Compound & Symmetry & Theory & ΔE(VB1–VB2) [eV] \\
\hline
BaGaAlTe4 & P4/nbm & r2SCAN+rVV10 & 0.00 \\
K2SnAs2S6 & P-3 & r2SCAN+rVV10 & 0.14 \\
HfZr$_2$N$_4$ & Cmcm & r²SCAN & 0.28 \\
PbLuF$_5$ & C2/c & r²SCAN & 0.01 \\
NaBaInSe$_3$ & Cmcm & r2SCAN+rVV10 & 0.00 \\
La$_3$InS$_6$ & P2$_1$2$_1$2 & r²SCAN & 0.00 \\
Ta$_3$TeBr$_4$Cl$_3$ & P3m1 & r2SCAN+rVV10 & 0.01 \\
C$_{16}$H$_{20}$N$_2$OS & P$\bar{1}$ & r2SCAN+rVV10 & 0.29 \\
K$_2$NdErTe$_4$ & P2/m & r2SCAN+rVV10 & 0.00 \\
Cs$_2$Ca$_2$Si$_3$O$_9$ & Pc & r²SCAN & 0.00 \\
CsScCl$_4$ & Pbcn & r2SCAN+rVV10 & 0.00 \\
KSn$_2$I$_5$ & I4/mcm & r2SCAN+rVV10 & 0.00 \\